r2SCAN+rVV10 gives cubic Y3Al5O12 (110) deposited on tetragonal CuGaSe2 (101) a d_min (film–substrate) of 1.81 angstrom.

r2SCAN+rVV10 gives I4/mmm Pt2Si(101) on P42/mmc PtS(100) a d_min (film–substrate) of 2.29 angstrom and an interface dipole barrier of 0.19 eV.

r2SCAN+rVV10 gives orthorhombic ScGe2 (010) deposited on trigonal CaMg2N2 (10-11) a d_min (film–substrate) of 1.87 angstrom and an interface dipole barrier of 2.05 eV.

r2SCAN+rVV10 predicts that cubic Cu3NbSe4 (100) deposited on PbFCl-type LaSF (001) has a d_min (film–substrate) of 2.33 angstrom.

r2SCAN+rVV10 predicts that hexagonal Pm (0001) deposited on rhombohedral MgCN2 (01-12) has a d_min (film–substrate) of 2.51 angstrom and an interface dipole barrier of 0.79 eV.

r2SCAN+rVV10 gives I4/m Ti4O5(101) on R-3m Sb2Te3(0001) a d_min (film–substrate) of 2.68 angstrom and an interface dipole barrier of -1.04 eV.

r2SCAN+rVV10 predicts that hexagonal Sr (0001) deposited on orthorhombic GeSe (001) has a d_min (film–substrate) of 2.96 angstrom and an interface dipole barrier of -1.55 eV.

r2SCAN+rVV10 predicts that antifluorite Rh2P (111) deposited on tetragonal NbP (001) has a d_min (film–substrate) of 2.59 angstrom.

r2SCAN+rVV10 gives fcc Pt (111) deposited on rhombohedral Bi2Te3 (0001) a d_min (film–substrate) of 2.52 angstrom.

r2SCAN+rVV10 predicts that rhombohedral PdCoO2 (0001) deposited on orthorhombic SrCO3 (100) has a d_min (film–substrate) of 2.15 angstrom and an interface dipole barrier of 0.76 eV.

r2SCAN+rVV10 predicts that tetragonal Ti5Si4 (100) deposited on rhombohedral NaTmS2 (0001) has a d_min (film–substrate) of 2.62 angstrom and an interface dipole barrier of 2.79 eV.

r2SCAN+rVV10 gives Fd-3m MgAl2O4(100) on Fd-3m ZnGa2O4(100), fit 2 a d_min (film–substrate) of 1.90 angstrom.

r2SCAN+rVV10 gives L21 Co2FeAl (110) deposited on monoclinic NdSe2 (100) a d_min (film–substrate) of 2.37 angstrom and an interface dipole barrier of 0.04 eV.

r2SCAN+rVV10 gives P63/mmc AlTi4N3(0001) on Pa-3 PdSb2(111) a d_min (film–substrate) of 2.65 angstrom.

r2SCAN+rVV10 predicts that trigonal Ta2C (0001) deposited on β-Zr2N2S (0001) has a d_min (film–substrate) of 2.10 angstrom and an interface dipole barrier of 1.00 eV.

r2SCAN+rVV10 predicts that tetragonal Fe2B (101) deposited on tetragonal K2PtCl4 (111) has a d_min (film–substrate) of 2.10 angstrom and an interface dipole barrier of 0.35 eV.